DFT results

According to HSE06, K₂NiP₂ in Cmcm has a unit cell volume (Z = 4) of 495.6 Å³.
At the PET-OMAD-S (machine-learned potential) level, Na₄Mg₂Zn₂SbAs₃ in Fmm2 shows a cell volume of 1089 Å³ and a number of formula units Z of 4.
At the PBE level, face-centered cubic platinum shows a volume of the unit cell (4 atoms) of 62.51 Å³ and a volume per atom of 15.63 Å³.
According to SevenNet-l3i5+D3(BJ) (machine-learned potential), Ca2Ti2MnO8 in C2/m has a volume of the conventional unit cell of 314.6 Å³ and a number of atoms in the cell of 26.
At the LDA level, CdTaVO₆ in P1̄ shows a volume of the unit cell (18 atoms) of 219.3 Å³ and a volume per atom of 12.18 Å³.
According to PET-OMat-S (machine-learned potential), Ta₃WMo₂ in Amm2 has a unit-cell volume (12 atoms) of 203.8 Å³.
At the PET-OMAD-S (machine-learned potential) level, AgCuN in Cmce (remark: doubtful: it relaxed to a cell whose proportions differ from the given one's by over 8%) shows a cell volume V of 296.6 Å³ and a number of atoms in the cell of 24.
According to optB88-vdW, CaRhPtO₆ in P312 has a volume of the unit cell of 116.0 Å³ and a number of formula units Z of 1.